DFT results

Formula, Symmetry, Theory, Volume [Å³/atom]
monoclinic CaMg2Au8, "C2/m, monoclinic", r2SCAN meta-GGA, 18.2